DFT results

compound & space group & functional & result \\
\hline
NbW$_{4}$Ir$_{5}$ & P4/mmm & r2SCAN meta-GGA & density of states at the Fermi level with spin-orbit coupling 0.50 per eV per atom; cohesive energy with SOC 7.21 eV/atom \\
Zr5PdSb3 & P63/mcm & r2SCAN meta-GGA & density of states at the Fermi level with spin-orbit coupling 0.61 per eV per atom \\
La$_{4}$Ir$_{2}$F & Fd$\bar{3}$m & r2SCAN meta-GGA & density of states at the Fermi level with spin-orbit coupling 0.73 per eV per atom; cohesive energy with SOC 5.53 eV/atom \\
Pt$_{2}$CuZn$_{3}$ & P$\bar{3}$m1 & r2SCAN meta-GGA & density of states at the Fermi level with spin-orbit coupling 0.31 per eV per atom; cohesive energy with SOC 3.52 eV/atom \\
V$_{4}$AuZnC$_{2}$ & P$\bar{6}$m2 & r2SCAN meta-GGA & density of states at the Fermi level with spin-orbit coupling 0.46 per eV per atom \\
YMg$_{2}$Pt$_{2}$ & I4/mmm & r2SCAN meta-GGA & density of states at the Fermi level with spin-orbit coupling 0.45 per eV per atom; cohesive energy with SOC 4.46 eV/atom \\
LiLa$_{2}$Pt$_{4}$Si$_{3}$ & P$\bar{4}$m2 & r2SCAN meta-GGA & density of states at the Fermi level with spin-orbit coupling 0.47 per eV per atom; cohesive energy with SOC 5.51 eV/atom \\
CoNi$_{4}$Pt$_{7}$ & P$\bar{1}$ & r2SCAN meta-GGA & density of states at the Fermi level with spin-orbit coupling 0.96 per eV per atom; cohesive energy with SOC 4.99 eV/atom \\
WNi$_{3}$Rh$_{4}$ & Pmma & r2SCAN meta-GGA & density of states at the Fermi level with spin-orbit coupling 1.03 per eV per atom; cohesive energy with SOC 5.35 eV/atom \\
Cs3TlMn2Br9 & P-3m1 & r2SCAN+U+rVV10 & density of states at the Fermi level with spin-orbit coupling 0.16 per eV per atom \\
CaAu$_{4}$Ga$_{2}$Sn & R$\bar{3}$m & r2SCAN meta-GGA & density of states at the Fermi level with spin-orbit coupling 0.29 per eV per atom \\
Bi$_{6}$AsO$_{12}$ & R$\bar{3}$ & r2SCAN meta-GGA & density of states at the Fermi level with spin-orbit coupling 0.48 per eV per atom \\
Ge$_{3}$Te$_{2}$Se & P$\bar{3}$m1 & r2SCAN+rVV10 & density of states at the Fermi level with spin-orbit coupling 0.002 per eV per atom \\
Y$_{5}$Te$_{8}$ & C2/m & r2SCAN+rVV10 & density of states at the Fermi level with spin-orbit coupling 0.29 per eV per atom \\
LaPtIn$_{3}$ & I4mm & r2SCAN meta-GGA & density of states at the Fermi level with spin-orbit coupling 0.48 per eV per atom \\
Y$_{5}$In$_{2}$Sn & I4/mcm & r2SCAN meta-GGA & density of states at the Fermi level with spin-orbit coupling 0.77 per eV per atom \\
Sc$_{12}$Cu$_{6}$Sn & Im$\bar{3}$ & r2SCAN meta-GGA & density of states at the Fermi level with spin-orbit coupling 0.88 per eV per atom \\
Y$_{4}$IrGe$_{8}$ & Pmm2 & r2SCAN meta-GGA & density of states at the Fermi level with spin-orbit coupling 0.35 per eV per atom \\
Mg2Au5Ga & I4/mmm & r2SCAN meta-GGA & density of states at the Fermi level with spin-orbit coupling 0.26 per eV per atom \\
HfIrGa$_{5}$ & P4/mmm & r2SCAN meta-GGA & density of states at the Fermi level with spin-orbit coupling 0.33 per eV per atom \\
BaRh$_{4}$Sb$_{12}$ & Im$\bar{3}$ & r2SCAN+rVV10 & density of states at the Fermi level with spin-orbit coupling 0.49 per eV per atom \\
Sc$_{6}$IrAl$_{3}$ & P2$_{1}$/m & r2SCAN meta-GGA & density of states at the Fermi level with spin-orbit coupling 0.59 per eV per atom; cohesive energy with SOC 4.65 eV/atom \\
Zr$_{5}$CBi$_{3}$ & P6$_{3}$/mcm & r2SCAN meta-GGA & density of states at the Fermi level with spin-orbit coupling 0.62 per eV per atom \\
ZrAu$_{2}$Zn & Pmmn & r2SCAN meta-GGA & density of states at the Fermi level with spin-orbit coupling 0.40 per eV per atom \\
Ag2Au & C2/m & r2SCAN meta-GGA & density of states at the Fermi level with spin-orbit coupling 0.27 per eV per atom \\
NiTa8C4S8 & R-3m & r2SCAN meta-GGA & density of states at the Fermi level with spin-orbit coupling 0.21 per eV per atom; cohesive energy with SOC 6.65 eV/atom \\
TaCr & P6$_{3}$/mmc & r2SCAN meta-GGA & density of states at the Fermi level with spin-orbit coupling 0.62 per eV per atom; cohesive energy with SOC 5.41 eV/atom \\
LaPtSi & P$\bar{6}$m2 & r2SCAN meta-GGA & density of states at the Fermi level with spin-orbit coupling 0.68 per eV per atom; cohesive energy with SOC 5.76 eV/atom \\
Ni$_{9}$Al$_{2}$Te & P4/mmm & r2SCAN meta-GGA & density of states at the Fermi level with spin-orbit coupling 0.65 per eV per atom \\
TaV$_{2}$Mo$_{8}$ & C2/m & r2SCAN meta-GGA & density of states at the Fermi level with spin-orbit coupling 0.50 per eV per atom \\
Hf$_{3}$Zr$_{3}$MnSb$_{2}$ & P$\bar{6}$2m & r2SCAN meta-GGA & density of states at the Fermi level with spin-orbit coupling 0.50 per eV per atom \\
Ti12InSn3 & Pmmm & r2SCAN meta-GGA & density of states at the Fermi level with spin-orbit coupling 0.62 per eV per atom \\